Computed values

We ran r2SCAN meta-GGA on the (101) surface of CaYPt4Si4 (P4mm) (ending in PtSi over PtSi and PtSi) and found that its work function is 5.05 eV.
When an Os (0001)/SnO2 (110) stack is calculated with r2SCAN+rVV10 with HSE06 band edges, the electron barrier is -0.04 eV.
When the 99Ru Mössbauer parameters of triclinic RuCoBaO5 (P-1) is calculated with r2SCAN meta-GGA, the mean isomer shift against Ru metal is 0.04 mm/s.
We ran DFT (PBEsol) on Sr4Pd2Au (R-3m) (R-3m order with 50% unlike pairs) and found that its volume is 29.1 Å³/atom.
When orthorhombic TiAlFeO5 (Cmc21) is calculated with HSE06 hybrid DFT, the calculated least direct gap is 3.83 eV.
We ran r2SCAN meta-GGA on tetragonal W7Nb (P4/mmm) (+3.6% axial strain in the [110] direction) and found that its mean transverse strain is -0.919 %.
When BaU2O7 (I41/amd) is calculated with r2SCAN+SOC (remark: The holes are so heavy that they may hop rather than move in bands, which the calculation assumes), the undoped Seebeck coefficient (900 K) is 214 μV/K.
We ran HSE06+SOC on hole-type charge carriers in cubic AlBeB (F-43m) and found that its Seebeck coefficient at 600 K (doping 1e+18 per cm³) is 36 μV/K, its Seebeck coefficient at 600 K (doping 1e+19 per cm³) is 221 μV/K, its Seebeck coefficient at 600 K (doping 1e+20 per cm³) is 211 μV/K and its Seebeck coefficient at 600 K (doping 1e+21 per cm³) is 64 μV/K.
We ran r2SCAN meta-GGA on the (112) surface of monoclinic TiPbSr2O6 (P21/c) and found that its surface energy is 1.05 J/m2.
We ran r2SCAN+rVV10 with HSE06 band edges on LaTaO4 (001) on an YScO3 (100) substrate, lattice match 3 and found that its valence offset (film less substrate) is 0.607 eV and its conduction offset (film less substrate) is -0.697 eV.
We ran r2SCAN meta-GGA on tetragonal GaTi4Sb (P4/mcc) and found that its field gradient Vzz (Ti) is 0.84 ×10²¹ V/m², its field gradient's asymmetry (Ti) is 0.66, its quadrupole coupling size (Ti) is 5.00 MHz, its highest NQR line (Ti) is 1.02 MHz, its field gradient Vzz (Ga) is 6.65 ×10²¹ V/m² and its field gradient's asymmetry (Ga) is 0.00.
When a-Ge15As18Se67 (at.%) is calculated with r2SCAN+rVV10 (remark: a learned potential made the glass), the mean Born charge (As) is 1.64 e, the mean Born charge (Ge) is 2.43 e and the mean Born charge (Se) is -0.98 e.
We ran r2SCAN and r2SCAN+rVV10 on monoclinic AlYSe3 (Pm) and found that its static dielectric constant is 11.4.
When monoclinic Fe2LiKCl8 (C2/m) is calculated with r2SCAN+U+rVV10 shifted to the HSE06 gap, the refractive index at 589 nm (at 13° from a) is 1.80, the refractive index at 589 nm (along b) is 1.81 and the refractive index at 589 nm (at 20° from c) is 1.85.
We ran HSE06 hybrid DFT on Ca2RhN2 (I4/mmm) and found that its calculated band gap is 0.00 eV.
When monoclinic InAl3PAsSb2 (Cm) is calculated with MACE-MPA-0 (machine-learned potential), the bulk modulus is 59 GPa.